AlB2-type MnB2 was studied in DFT (r2SCAN), where its phonon entropy at 50 K equals 0.9 J/(mol K), its phonon entropy at 100 K equals 6.6 J/(mol K), its phonon entropy at 200 K equals 22.8 J/(mol K), its phonon entropy at 298 K equals 39.3 J/(mol K), its phonon entropy at 600 K equals 79.5 J/(mol K) and its phonon entropy at 1000 K equals 114.6 J/(mol K). In the lab, it shows a standard entropy of 34.5 J/(mol K) (298 K).

TiBi2CaO6 (R3) was studied in DFT (r2SCAN), where its phonon entropy at 50 K equals 30 J/(mol K), its phonon entropy at 100 K equals 77 J/(mol K), its phonon entropy at 200 K equals 169 J/(mol K), its phonon entropy at 298 K equals 244 J/(mol K), its phonon entropy at 600 K equals 400 J/(mol K) and its phonon entropy at 1000 K equals 523 J/(mol K).

Within r2SCAN+rVV10, InSiTe3 (P-31m) is found to have a phonon entropy at 50 K of 38.5 J/(mol K), a phonon entropy at 100 K of 91.0 J/(mol K), a phonon entropy at 200 K of 161.0 J/(mol K), a phonon entropy at 298 K of 207.0 J/(mol K), a phonon entropy at 600 K of 291.0 J/(mol K) and a phonon entropy at 1000 K of 354.0 J/(mol K).

Within r2SCAN+rVV10, ZrSe2 (R-3m) is found to have a phonon entropy at 50 K of 13.8 J/(mol K), a phonon entropy at 100 K of 40.5 J/(mol K), a phonon entropy at 200 K of 82.5 J/(mol K), a phonon entropy at 298 K of 110.4 J/(mol K), a phonon entropy at 600 K of 161.1 J/(mol K) and a phonon entropy at 1000 K of 199.2 J/(mol K).

Within DFT (r2SCAN), AlCu7 (Fm-3m) is found to have a phonon entropy at 50 K of 17.6 J/(mol K), a phonon entropy at 100 K of 74.4 J/(mol K), a phonon entropy at 200 K of 177.6 J/(mol K), a phonon entropy at 298 K of 249.6 J/(mol K), a phonon entropy at 600 K of 384.0 J/(mol K) and a phonon entropy at 1000 K of 484.8 J/(mol K).

Within r2SCAN+rVV10, CdSmCsTe3 (Cmcm) is found to have a phonon entropy at 50 K of 66.0 J/(mol K), a phonon entropy at 100 K of 143.4 J/(mol K), a phonon entropy at 200 K of 238.8 J/(mol K), a phonon entropy at 298 K of 297.0 J/(mol K), a phonon entropy at 600 K of 400.2 J/(mol K) and a phonon entropy at 1000 K of 477.0 J/(mol K).

HgFeS4C4N4 (I-4) was studied in DFT (r2SCAN), where its phonon entropy at 50 K equals 73 J/(mol K), its phonon entropy at 100 K equals 158 J/(mol K), its phonon entropy at 200 K equals 291 J/(mol K), its phonon entropy at 298 K equals 388 J/(mol K), its phonon entropy at 600 K equals 587 J/(mol K) and its phonon entropy at 1000 K equals 746 J/(mol K).

Within r2SCAN+rVV10, C6H16Br4Cu2N2 (P21/c) is found to have a phonon entropy at 50 K of 81 J/(mol K), a phonon entropy at 100 K of 186 J/(mol K), a phonon entropy at 200 K of 342 J/(mol K), a phonon entropy at 298 K of 453 J/(mol K), a phonon entropy at 600 K of 720 J/(mol K) and a phonon entropy at 1000 K of 981 J/(mol K).

NbOBr3 (P-421m) was studied in r2SCAN+rVV10, where its phonon entropy at 50 K equals 32.5 J/(mol K), its phonon entropy at 100 K equals 76.0 J/(mol K), its phonon entropy at 200 K equals 139.5 J/(mol K), its phonon entropy at 298 K equals 183.0 J/(mol K), its phonon entropy at 600 K equals 265.0 J/(mol K) and its phonon entropy at 1000 K equals 327.5 J/(mol K).

Within r2SCAN+rVV10, Ag2InGaTe4 (I-42m) is found to have a phonon entropy at 50 K of 80.8 J/(mol K), a phonon entropy at 100 K of 172.0 J/(mol K), a phonon entropy at 200 K of 293.6 J/(mol K), a phonon entropy at 298 K of 369.6 J/(mol K), a phonon entropy at 600 K of 507.2 J/(mol K) and a phonon entropy at 1000 K of 608.8 J/(mol K).

TmRbO2 (R-3m) was studied in DFT (r2SCAN), where its phonon entropy at 50 K equals 11.2 J/(mol K), its phonon entropy at 100 K equals 35.2 J/(mol K), its phonon entropy at 200 K equals 78.0 J/(mol K), its phonon entropy at 298 K equals 110.4 J/(mol K), its phonon entropy at 600 K equals 174.8 J/(mol K) and its phonon entropy at 1000 K equals 224.4 J/(mol K).

Within r2SCAN+rVV10, BiCa2Sr2SbO (I4mm) is found to have a phonon entropy at 50 K of 34.3 J/(mol K), a phonon entropy at 100 K of 99.4 J/(mol K), a phonon entropy at 200 K of 196.0 J/(mol K), a phonon entropy at 298 K of 260.4 J/(mol K), a phonon entropy at 600 K of 378.7 J/(mol K) and a phonon entropy at 1000 K of 466.9 J/(mol K).

Within DFT (r2SCAN), KReO4 (I41/a) is found to have a phonon entropy at 50 K of 24.0 J/(mol K), a phonon entropy at 100 K of 61.2 J/(mol K), a phonon entropy at 200 K of 119.4 J/(mol K), a phonon entropy at 298 K of 161.4 J/(mol K), a phonon entropy at 600 K of 249.0 J/(mol K) and a phonon entropy at 1000 K of 321.0 J/(mol K). As measured, KReO4 (I41/a) has a standard entropy of 167.82 J/(mol K) (298 K).

Within DFT (r2SCAN), ZnBaPF (P4/nmm) is found to have a phonon entropy at 50 K of 14.0 J/(mol K), a phonon entropy at 100 K of 44.8 J/(mol K), a phonon entropy at 200 K of 96.8 J/(mol K), a phonon entropy at 298 K of 132.4 J/(mol K), a phonon entropy at 600 K of 199.6 J/(mol K) and a phonon entropy at 1000 K of 250.0 J/(mol K).

Within DFT (r2SCAN), AlHg2AgS4 (I-42m) is found to have a phonon entropy at 50 K of 72.0 J/(mol K), a phonon entropy at 100 K of 136.8 J/(mol K), a phonon entropy at 200 K of 235.2 J/(mol K), a phonon entropy at 298 K of 304.8 J/(mol K), a phonon entropy at 600 K of 437.6 J/(mol K) and a phonon entropy at 1000 K of 537.6 J/(mol K).

IrAlF6 (R-3) was studied in DFT (r2SCAN), where its phonon entropy at 50 K equals 8.8 J/(mol K), its phonon entropy at 100 K equals 35.2 J/(mol K), its phonon entropy at 200 K equals 97.6 J/(mol K), its phonon entropy at 298 K equals 152.0 J/(mol K), its phonon entropy at 600 K equals 272.8 J/(mol K) and its phonon entropy at 1000 K equals 369.6 J/(mol K).

BiYO3 (R-3) was studied in DFT (r2SCAN), where its phonon entropy at 50 K equals 13.0 J/(mol K), its phonon entropy at 100 K equals 38.5 J/(mol K), its phonon entropy at 200 K equals 88.5 J/(mol K), its phonon entropy at 298 K equals 127.5 J/(mol K), its phonon entropy at 600 K equals 207.0 J/(mol K) and its phonon entropy at 1000 K equals 269.0 J/(mol K).

MnMgGe2O6 (C2/c) was studied in r2SCAN+U, where its phonon entropy at 50 K equals 7 J/(mol K), its phonon entropy at 100 K equals 37 J/(mol K), its phonon entropy at 200 K equals 110 J/(mol K), its phonon entropy at 298 K equals 175 J/(mol K), its phonon entropy at 600 K equals 321 J/(mol K) and its phonon entropy at 1000 K equals 441 J/(mol K).

LiVO5Te (P212121) was studied in DFT (r2SCAN), where its phonon entropy at 50 K equals 12.0 J/(mol K), its phonon entropy at 100 K equals 41.6 J/(mol K), its phonon entropy at 200 K equals 104.8 J/(mol K), its phonon entropy at 298 K equals 158.4 J/(mol K), its phonon entropy at 600 K equals 275.2 J/(mol K) and its phonon entropy at 1000 K equals 371.2 J/(mol K).

Within r2SCAN+U, SnVO5P (P-1) is found to have a phonon entropy at 50 K of 12.0 J/(mol K), a phonon entropy at 100 K of 40.0 J/(mol K), a phonon entropy at 200 K of 98.4 J/(mol K), a phonon entropy at 298 K of 148.8 J/(mol K), a phonon entropy at 600 K of 260.8 J/(mol K) and a phonon entropy at 1000 K of 355.2 J/(mol K).

Y3LiNa2Se6 (C2/m) was studied in r2SCAN+rVV10, where its phonon entropy at 50 K equals 46 J/(mol K), its phonon entropy at 100 K equals 155 J/(mol K), its phonon entropy at 200 K equals 326 J/(mol K), its phonon entropy at 298 K equals 438 J/(mol K), its phonon entropy at 600 K equals 642 J/(mol K) and its phonon entropy at 1000 K equals 794 J/(mol K).

Within DFT (r2SCAN), RhErSi (Pnma) is found to have a phonon entropy at 50 K of 9.9 J/(mol K), a phonon entropy at 100 K of 33.3 J/(mol K), a phonon entropy at 200 K of 71.7 J/(mol K), a phonon entropy at 298 K of 98.4 J/(mol K), a phonon entropy at 600 K of 148.5 J/(mol K) and a phonon entropy at 1000 K of 186.3 J/(mol K).

NiSeO4 (Cmcm) was studied in r2SCAN+U, where its phonon entropy at 50 K equals 5.4 J/(mol K), its phonon entropy at 100 K equals 24.6 J/(mol K), its phonon entropy at 200 K equals 69.6 J/(mol K), its phonon entropy at 298 K equals 108.0 J/(mol K), its phonon entropy at 600 K equals 194.4 J/(mol K) and its phonon entropy at 1000 K equals 265.8 J/(mol K).

Within DFT (r2SCAN), AgBS2 (I-42d) is found to have a phonon entropy at 50 K of 15.2 J/(mol K), a phonon entropy at 100 K of 36.4 J/(mol K), a phonon entropy at 200 K of 74.0 J/(mol K), a phonon entropy at 298 K of 103.6 J/(mol K), a phonon entropy at 600 K of 165.2 J/(mol K) and a phonon entropy at 1000 K of 214.4 J/(mol K).